Simulation summary

Compound; Symmetry; Functional; Formation energy [eV/atom]
tetragonal LaPdSb2 (lanthanum palladium antimonide); P4/nmm; r²SCAN+rVV10; -0.98
triclinic NbKrIBr4; P-1; r²SCAN+rVV10; -0.79
rhombohedral CsTlGe2I6; R3; r²SCAN+rVV10; -0.68
orthorhombic Ba2InBSe5; Pmm2; DFT-r2SCAN; -1.29
KBaSb; F-43m; DFT-r2SCAN; -0.98
tetragonal K2AgCuSe2 (potassium silver copper selenide); P-4m2; DFT-r2SCAN; -0.73
cubic Sc3BeN (scandium beryllium nitride); Pm-3m; r²SCAN+rVV10; -0.92
monoclinic CoZrCl7 (cobalt zirconium chloride); C2/m; r²SCAN+rVV10; -1.60